Computed values

We ran r²SCAN on Mn2Au3 (space group #12) and found that its Mn 3d electron count per atom (filled states) is 5.5, its band center ε_3d − E_F of occupied Mn states is -3.50 eV, its Au 5d electron count per atom (filled states) is 9.7 and its band center ε_5d − E_F of occupied Au states is -4.96 eV.

We ran r²SCAN+U+rVV10 on TlCoVCl6 (space group #5) and found that its Tl 6s electron count per atom (filled states) is 2.0, its occupied Tl 6s band centre relative to the VBM is -3.03 eV, its Tl 6p electron count per atom (filled states) is 0.7, its Co 3d electron count per atom (filled states) is 7.2, its occupied Co 3d band centre relative to the VBM is -3.25 eV and its V 3d electron count per atom (filled states) is 3.4.